Computed values

Rb2NaP in P63/mmc | vdW-DF3-opt2 | ΔH_f -0.3 eV per atom
orthorhombic intermetallic TbAuAl in Pnma | r²SCAN | unscreened Drude ħω_p 3.52 eV | smallest principal Drude plasma energy ħω_p 2.75 eV | lowest plasmon energy ħω_pl 13.62 eV | Q_LSP (−ε′/ε″) at 633 nm 0.26 | solar absorptance at zero transmittance 42 % | T_vis of a 10 nm film 32 %
rhombohedral Cs2CeCd3F12 (cesium cerium cadmium fluoride) in R-3m | HSE06 | calculated lowest direct bandgap 2.96 eV | calculated E_g^SOC 2.89 eV
trigonal GdTmCu2O4 (gadolinium thulium copper oxide) in P-3m1 | r²SCAN shifted to the HSE06 gap (remark: 4f levels left out) | photon energy at which the direct absorption coefficient reaches 1 μm⁻¹ 4.05 eV | calculated offset of the absorption onset above the band gap 0.10 eV | photon energy at which the direct absorption coefficient reaches 10 μm⁻¹ 4.08 eV | coefficient of direct absorption for 589 nm light 0.00 per μm | limiting efficiency of a 0.5-micrometre-thick solar cell based on the direct absorption spectrum 0.0 %
rhombohedral LaCoSi2 (lanthanum cobalt silicide) in R-3m | r²SCAN | R(450 nm) 42 % | R(550 nm) 45 % | R(633 nm) 39 % | R(650 nm) 39 %
Rh4GeSb3 in Pm | r²SCAN | number of electrons in occupied 5s states per Sb atom 1.6 | occupied Sb 5s band center relative to the Fermi level -10.40 eV | number of electrons in occupied 5p states per Sb atom 3.1 | occupied Sb 5p band center relative to the Fermi level -4.39 eV
tetragonal AgPS3 in P42/mnm | r²SCAN+rVV10 | K/G 6.24 | compressional wave velocity 2.76 km/s | transverse wave speed c_T 1.00 km/s | v_m 1.14 km/s | Debye temperature (Θ_D) 119 K | minimum phonon thermal conductivity 0.33 W/m·K
orthorhombic TiRuB (titanium ruthenium boride) in Pbam | r²SCAN | minimum B–B interatomic distance 1.82 Å | first-neighbor distance r(Ru–B) 2.20 Å | first-neighbor distance r(Ti–B) 2.32 Å
PtZn2 in Cmcm | r²SCAN | ρ × λ (worst axis) 16.0 ×10⁻¹⁶ Ω m²
orthorhombic HoRuSi (holmium ruthenium silicide) in Pnma | r²SCAN | Im ε_inter at ħω = 3 eV 15 | Im ε_inter at ħω = 5 eV 8.5
tetragonal AlSb (aluminum antimonide) in P42/mnm | GW (G₀W₀@LDA) | calculated lowest direct bandgap 1.392 eV [observed: AlSb (F-43m): smallest direct gap 2.22 eV (300 K, optical)]
orthorhombic Ca2InN (calcium indium nitride) in Cmcm | r²SCAN | upper limit of the phonon spectrum 497 cm^-1 | DOS-weighted average phonon frequency ω_av 211 cm^-1 | T_D derived from the average phonon frequency 405 K | largest frequency gap in the phonon band structure 0 cm^-1 | ZPE 39.3 meV/atom | mass-specific isochoric heat capacity at 298 K 0.429 J g⁻¹ K⁻¹